First-principles data

* cesium scandium molybdate (space group P3̄m1), Oᵢ defect, under the most favorable growth conditions for the defect: r2SCAN with HSE06 band edges formation energy (charge 0, Fermi level at VBM) 2.31 eV, formation energy (charge -1, Fermi level at VBM) 5.65 eV, formation energy (charge -2, Fermi level at VBM) 9.16 eV
* thorium tetraboride (space group P4/mbm): r2SCAN elastic stiffness C11 475 GPa, elastic stiffness C12 69.5 GPa, elastic stiffness C13 65.2 GPa, elastic stiffness C33 487 GPa, elastic stiffness C44 171 GPa, elastic stiffness C66 184 GPa
* B₂Ir₅Mg₂Zn (space group P4/mbm), v(B) (q = 0) defect, supercell size: 40 atoms: PBEsol electronic density of states near the Fermi level (within about 0.4 eV) 0.489 states/eV per atom
* Ag2PbHgCl6 (space group R3): HSE06 calculated minimum direct energy gap 3.28 eV, calculated energy gap including spin-orbit interaction 2.89 eV, calculated minimum direct band gap with spin-orbit coupling 3.15 eV
* BCa₃O₃Sb (space group P6₃/mmc), (112̄8) surface: r2SCAN surface energy σ 0.91 J m⁻²
* La3In on CdSe(000-1): r2SCAN interfacial energy γ -2.99 J m⁻²
* LaMg₃Zn₂ (space group C2/m): r2SCAN ΔHf -0.20 eV/atom
* Ag₂Cr₂S₆Sb (space group C2/m): HISS calculated widest DOS gap near the Fermi level EF 0.696 eV, calculated energy separation between the highest filled and lowest empty states 0.696 eV, largest on-site spin moment 2.929 μ_B